Calculated properties

[SevenNet-l3i5 (machine-learned potential)] AlIrNiTi (space group F-43m, No. 216), P = 8 GPa: lowest ω_opt(Γ) (< 0 if imaginary) = 90.83 cm-1
[PET-OMAD-S (machine-learned potential)] AlTi2TaB8 (space group P6/mmm, No. 191): lowest ω_opt(Γ) (< 0 if imaginary) = 131.5 cm-1
[r2SCAN+rVV10] HgCN2 (space group P2_1/c, No. 14), uniaxial [001] strain of -1.2%: lowest ω_opt(Γ) (< 0 if imaginary) = 30.97 cm-1
[MACE-MPA-0 (machine-learned potential)] ordered Cu3Te1.5Se0.5 (space group R3, No. 146): lowest ω_opt(Γ) (< 0 if imaginary) = 54.24 cm-1